{"compound": "PbGe", "space_group": "P3m1", "method": "MACE-MPA-0 (machine-learned potential)", "remark": "without LO-TO splitting", "ω_max(Γ) [cm⁻¹]": 192}
{"compound": "W3Fe5", "space_group": "P4/mmm", "system": "at 4.5 GPa", "method": "DFT (PBEsol)", "remark": "without LO-TO splitting", "ω_max(Γ) [cm⁻¹]": 282}
{"compound": "RhIrIn₂", "space_group": "Fm3̄m", "method": "DFT (r2SCAN)", "N(EF) [per eV per atom]": 0.57}
{"compound": "LiSn₂As₂", "space_group": "R3̄m", "method": "rev-vdW-DF2", "atomic volume [Å3/atom]": 24.5}